Q: What does PBEsol+DMFT give for MoCo3(100) (space group Pmmn, orthorhombic) (6.0 Å film)?
A: The largest screened d-shell local moment in the paramagnetic phase is 0.658 Bohr magnetons, the max. instantaneous d moment is 1.841 Bohr magnetons and the m*/m_band is 1.903.